Calculated properties

We ran HSE06+D3 on iron(II) pyroborate in P1̄ (remark: D3 may have made this false) and found that its spin moment of Fe is 3.42 μB.